First-principles data

## CoPt2Ni [P4/mmm, tetragonal]
EAM (force field) results
conventional cell volume (4 atoms): 51.00 Å³

## KLi2Sb [R-3m, rhombohedral]
r2SCAN0 results
cell volume V (hexagonal axes, Z = 3): 332.2 Å³

## TiSnN2H2 [P4mm]
DFT-PBEsol results
volume of the unit cell (Z = 1): 62.76 Å³
volume per atom: 10.46 Å³

## BaSn2P2 [R-3m, rhombohedral]
r2SCAN+rVV10 results
unit cell volume (hexagonal axes, 15 atoms): 411.3 Å³

## YTi [Pbcm, orthorhombic]
DFT-r2SCAN results
volume of the unit cell: 205.6 Å³
number of atoms in the cell: 8
volume per atom: 25.70 Å³

## TaN [P63/mmc, hexagonal]
MACE-MPA-0 (machine-learned potential) results
unit-cell volume (Z = 2): 43.08 Å³

## BaAgCuSe2 [Cmme, orthorhombic]
BEEF-vdW results
unit cell volume: 512.1 Å³
number of atoms in the cell: 20

## Ba2I3Br [P-4m2, tetragonal]
PBEsol+D3 results
cell volume V: 257.6 Å³
number of formula units Z: 1
volume per atom: 42.93 Å³

## TaW2Mo2C5 [P3m1, trigonal]
DFT-PBEsol results
volume of the unit cell (Z = 1): 104.2 Å³

## Mg2LaPrPt2In6 [Pmm2]
MACE-MPA-0 (machine-learned potential) results
unit-cell volume: 283.1 Å³
number of formula units Z: 1
volume per atom: 23.59 Å³

## HfNb2Te6 [P-31m, trigonal]
HSE06+D3(BJ) results
cell volume (Z = 1): 223.4 Å³
volume per atom: 24.82 Å³

## FeIrPtGa [F-43m]
r2SCAN+rVV10 results
volume of the conventional unit cell: 222.3 Å³
number of formula units Z: 4